PbI2/PdS2 bilayer by HSE06 with r2SCAN's spin-orbit shift -> calculated lower sheet's gap 2.21 eV, calculated upper sheet's gap 2.54 eV